Simulation summary

According to TM, RbBrF6 [R-3m] (biaxially strained by +3% in the (10-10) plane, cell otherwise fixed) has a mean in-plane stress, positive in tension of 1.363 GPa.